Formula	Space group	Functional	E_form [eV per atom]	lab value
Sr₃Hf₃In₂C₂	P4̄m2	GGA-PBEsol	0.0	-
Ti2PtH2	I4/mmm	r²SCAN	-0.6	-
TiRuP	P-62m	r²SCAN	-1.1	-
Lu₃Y₂Ge₃	Cmcm	r²SCAN	-0.9	-
NbS₂Cl₂	C2/m	r²SCAN+rVV10	-1.3	-
K₂PtAs₂	Cmmm	GGA-PBE	-0.5	-
YThSe4	P4mm	optB86b-vdW	-1.6	-
KB₂PO₆	Ama2	r²SCAN	-2.5	-
Hf₂Al	I4/mcm	r²SCAN	-0.3	-
Ho₅O₅Br₃Cl₂	P4/n	r²SCAN+rVV10	-3.4	-
Hg₂CdCl₂F₄	P3̄m1	r²SCAN+D4	-1.6	-
niobium monocarbide (NbC)	P6₃/mmc	PET-MAD-S 1.6 (machine-learned potential)	-0.6	NbC (face-centred cubic, Fm-3m): formation enthalpy = -140.6 kJ/mol
K₃AuS	Pm3̄m	r²SCAN	-0.7	-
famatinite-type InGa₃P₄	-	r²SCAN	-0.5	-
RbTlI₄	I4mm	r²SCAN	-0.8	-
Ca₃InH	Pm3̄m	r²SCAN	-0.4	-